Calculated properties

Hf<sub>2</sub>Zr<sub>2</sub>HgC<sub>3</sub>Bi<sub>2</sub> (space group P-3m1) by r2SCAN meta-GGA → unit cell volume (10 atoms) 192.7 Å³, volume per atom 19.27 Å³
lead chloride (space group P2<sub>1</sub>/m) by SevenNet-l3i5 (machine-learned potential) → conventional cell volume 185.0 Å³, number of formula units Z 2
rubidium tetrafluoroaluminate (space group P4/mmm) by PET-MAD-S 1.6 (machine-learned potential) → conventional cell volume 83.95 Å³, number of formula units Z 1, volume per atom 13.99 Å³
CuGaOSe (space group P3m1) by MACE-MPA-0 (machine-learned potential) → cell volume V 69.71 Å³, number of formula units Z 1